First-principles data

Task: estimate the PBEsol result for ZnGeN2 [P-6m2].
Answer: unit cell volume 44.62 Å³ and number of atoms in the cell 4